First-principles data

r2SCAN run on Rh2CaGe2 (space group I4/mmm, tetragonal) finished: maximum phonon wavenumber = 269 cm⁻¹, phonon band center = 177 cm⁻¹, Debye temperature θD from the average phonon frequency = 340 K, width of the widest forbidden frequency range between phonon bands = 26 cm⁻¹, phonon zero-point energy EZP = 32.9 meV atom⁻¹, mass-specific isochoric heat capacity at 298 K = 0.298 kJ/(kg K)
SevenNet-0 (machine-learned potential) run on CoGa2Al6 (space group P-62m) (remark: doubtful: it relaxed to a cell whose proportions differ from the given one's by over 8%) finished: elastic constant C11 = 98.39 GPa, elastic constant C12 = 84.53 GPa, elastic constant C13 = 50.76 GPa, elastic constant C33 = 74.64 GPa, elastic constant C44 = -6.70 GPa
PBEsol run on Ga2ZnSiAs4 (space group I-42m, tetragonal), -2% equibiaxial strain in (100) finished: volume per atom = 21.5 Å3/atom
r2SCAN run on Zn9CaSr2 (space group R-3m, rhombohedral) finished: N(EF) = 0.43 per eV per atom
rev-vdW-DF2 run on hexagonal gallium nitride finished: calculated minimum vertical gap between the valence and conduction bands = 1.77 eV; vs experimental value: band gap = 3.3 eV (0 K, direct)
r2SCAN run on Hf4CuAlN2 (space group P-6m2) finished: hafnium 5d occupation number per atom = 2.8, centroid of the occupied Hf 5d PDOS (EF = 0) = -2.75 eV, copper 3d occupation number per atom = 9.6, centroid of the occupied Cu 3d PDOS (EF = 0) = -3.10 eV, aluminum 3p occupation number per atom = 2.2, centroid of the occupied Al 3p PDOS (EF = 0) = -2.60 eV
PBE run on L21 GaTiCo2 finished: spin magnetic moment of Co = 0.62 μB
r2SCAN run on SnCdPb6Se8 (space group P2/m, monoclinic) finished: volume per atom = 28.4 Å3/atom
r2SCAN run on NbZrB4 (space group P6/mmm, hexagonal) finished: EPC constant λ = 0.37, share of the total EPC constant due to the three lowest-frequency phonon branches = 36 %, superconducting transition temperature = 0.39 K, superconducting Tc from anisotropic theory = 0.43 K, critical temperature Tc estimated with McMillan's equation = 0.46 K, Allen-Dynes superconducting critical temperature = 0.47 K
r2SCAN run on Al6Cu3Rh (space group P3m1, trigonal) finished: N(EF) = 0.16 per eV per atom
r2SCAN run on CdNa2Si2S6 (space group Cc, monoclinic) finished: energy separation between the two highest valence bands = 0.00 eV
r2SCAN+rVV10 run on Ti3AlN(100) [Pm-3m] deposited on PbTe(100) [Fm-3m] finished: shortest interfacial contact distance = 2.78 angstrom
r2SCAN+rVV10 run on GdTlP2S6 (space group P21, monoclinic) finished: mean local plus induced spin moment per Gd atom = 7 μB
r2SCAN run on AlNi6Zr (space group P4/mmm, tetragonal) finished: N(EF) = 0.51 per eV per atom
r2SCAN with HSE06 band edges run on Sn3Ba2O8 (space group C2/m, monoclinic), O self-interstitial finished: no-phonon line energy for electron trapping by the defect in charge state +1 = 2.76 eV, E_rel (e⁻ capture at q = +1) = 1.19 eV, average phonon energy for electron capture in charge state +1 = 59 meV, Huang–Rhys factor S (lower bound, electron capture, q = +1) = 20.0, classical barrier height Eb for radiationless electron capture at defect charge +1 = 0.52 eV, vertical emission energy for radiative electron capture by the +1 state = 1.57 eV
r2SCAN+rVV10 run on PaCaTl2S4 (space group P2/m, monoclinic) finished: ħω_p = 1.17 eV, root-mean-square Fermi velocity = 2.60 ×10⁵ m/s, product of resistivity and mean free path = 111 ×10⁻¹⁶ Ω m², plasma frequency along the direction where it is lowest = 0.08 eV, maximum plasma frequency = 1.91 eV, product of resistivity and electron mean free path along the most favourable axis = 47.2 ×10⁻¹⁶ Ω m²
r2SCAN run on RhVTi (space group Cmmm, orthorhombic) (remark: metallic, and in good metals electrons carry most of the heat) finished: Pugh's ratio B/G = 2.15, longitudinal wave speed cL = 5.97 km/s, speed of sound (transverse waves) = 3.20 km/s, vm = 3.57 km/s, Debye characteristic temperature = 438 K, amorphous limit of the lattice thermal conductivity = 1.2 W/m·K
r2SCAN run on Fe4WSc (space group F-43m, cubic) finished: scandium 3d occupation number per atom = 2.0, centroid of the occupied Sc 3d PDOS (EF = 0) = -2.31 eV, tungsten 5d occupation number per atom = 5.0, centroid of the occupied W 5d PDOS (EF = 0) = -2.61 eV, iron 3d occupation number per atom = 6.8, centroid of the occupied Fe 3d PDOS (EF = 0) = -2.66 eV
r2SCAN+rVV10 with HSE06 band edges run on C32H22F10N2O6 (space group P-1, triclinic), F vacancy, Wyckoff position 2i (0.4, 0.01, 0.69), chemical potentials set by the decomposition products finished: formation energy E_f of the defect with charge +1 for a Fermi level at the top of the valence band = 0.77 eV, formation energy E_f of the defect with charge 0 for a Fermi level at the top of the valence band = 1.62 eV, formation energy E_f of the defect with charge -1 for a Fermi level at the top of the valence band = 3.63 eV
r2SCAN shifted to the HSE06 gap with spin–orbit coupling run on Au4Rb3Fr (space group R-3m, rhombohedral) finished: calculated blueshift of the absorption onset from the bandgap = 1.04 eV, direct optical absorption onset E_onset at 10 μm⁻¹ = 2.06 eV, linear absorption coefficient (direct transitions, 589 nm) = 12 per μm, ideal PCE at 0.5 μm absorber thickness (direct transitions only) = 5.7 %
r2SCAN+rVV10 run on YCa2Se3 (space group P-3m1, trigonal) finished: ħω_p = 3.28 eV, root-mean-square Fermi velocity = 6.58 ×10⁵ m/s, product of resistivity and mean free path = 30.5 ×10⁻¹⁶ Ω m², plasma frequency along the direction where it is lowest = 1.60 eV, maximum plasma frequency = 3.86 eV, product of resistivity and electron mean free path along the most favourable axis = 22.2 ×10⁻¹⁶ Ω m²
HSE12+SOC run on Zn2SnPbTe4 (space group I-4, tetragonal) finished: volume per atom = 36.7 Å3/atom
r2SCAN run on crystalline Ta3MoN4 deposited on a-Al2O3, with 2 O/nm² at the interface (remark: a learned potential made the glass) finished: work function of the separated electrode = 5.911 eV, unrelaxed work of separation = 1.839 J/m^2
r2SCAN with HSE06 band edges run on Ti2HfCaO7 (space group P-1, triclinic), N incorporated on the O sublattice, 2i site at (0.07, 0.22, 0.79), under the growth conditions most favorable for the defect (remark: further charges may be stable) finished: defect formation energy at mid-gap = 1.83 eV